First-principles data

Formula & Symmetry & Method & Energy above the hull (EAH) [meV per atom] & Cohesive energy E$_{c}$ [eV/atom] & DOS at the Fermi level [per eV per atom] & Unenhanced Sommerfeld coefficient γ [mJ/(mol K²)] & Density [g cm⁻³] \\
\hline
Ba$_{2}$NbOS$_{3}$ & No. 71 & DFT-r2SCAN & 56 & 5.42 & 0.20 & 3.36 & 4.88 \\